| Crystal | Symmetry | Case | Functional | E_surf [J m-2] |
|---|---|---|---|---|
| ScYBa3S6 | No. 167 | (01-12) surface plane, terminated by half a layer of BaY, with S beneath | r2SCAN+rVV10 | 1.11 |